Simulation summary

MnO in P42/mmc; PBE+U (remark: not the ground state; doubtful); volume of the conventional unit cell (Z = 2) 56.10 Å³
Ga-Sn compound GaSn₁₁ in Cm, monoclinic; DFT (PBEsol); volume of the conventional unit cell 626.4 Å³; number of atoms in the cell 24; volume per atom 26.10 Å³
tantalum niobium vanadium oxide (TaNb₂VO₁₀) in Amm2, orthorhombic; CHGNet 0.3.0 (machine-learned potential); volume of the conventional unit cell (28 atoms) 485.3 Å³
rubidium tin triiodide in Pm3̄m, cubic; DFT (PBE); volume of the conventional unit cell 245.0 Å³; number of atoms in the cell 5